DFT results

Calculations on cubic Laves phase HfW2 with DFT (r2SCAN) yield a volume of the unit cell of 436.8 Å³ and a number of atoms in the cell of 24.
Calculations on Cu5 Si3 (P63/mcm) with DFT (r2SCAN) yield a volume of the unit cell of 203.8 Å³ and a number of formula units Z of 2.
Calculations on ScPb2TaO6 (Pmm2) with MACE-MPA-0 (machine-learned potential) yield a volume of the unit cell (Z = 1) of 142.3 Å³.
With DFT-PBEsol, we obtain for C1 O8 Si1 Sn2 (Cmmm) a volume of the unit cell (24 atoms) of 263.3 Å³ and a volume per atom of 10.97 Å³.
With rMS-RPBEl, we obtain for pyrite-type magnesium ditelluride a volume of the unit cell (12 atoms) of 361.3 Å³.
Calculations on Cl6 Cs2 In1 Li1 (R-3m) with PET-OMAD-S+D3(BJ) (machine-learned potential) yield a volume of the unit cell (hexagonal axes, 60 atoms) of 1546 Å³ and a volume per atom of 25.77 Å³.
With DFT (r2SCAN), we obtain for As1 Mg1 O5 V1 (P212121) a volume of the unit cell of 405.1 Å³ and a number of atoms in the cell of 32.
With DFT (r2SCAN), we obtain for Na2 O6 Rh3 (C2/m) a volume of the unit cell (22 atoms) of 257.4 Å³.
Calculations on MgCd2Sc6Al3 (C2/m) with DFT-PBEsol yield a volume of the unit cell of 483.7 Å³ and a number of atoms in the cell of 24.
Calculations on half-Heusler LiMgP with DFT (r2SCAN) yield a volume of the unit cell (12 atoms) of 213.5 Å³.
Calculations on Hg1 Mg1 Se2 (Cc) with hybrid DFT (HSE06) yield a volume of the unit cell of 890.7 Å³ and a number of formula units Z of 8.
With MACE-MPA-0 (machine-learned potential), we obtain for Au1 O4 Se1 (I-4) a volume of the unit cell of 192.9 Å³, a number of formula units Z of 2 and a volume per atom of 16.07 Å³.